Simulation summary

Co2Pd3Ni3 [Pm] by HSE06 hybrid DFT => unit cell volume 107.0 Å³, number of formula units Z 1
GeSiW [P4/nmm] by GGA-PBE => unit cell volume (6 atoms) 88.07 Å³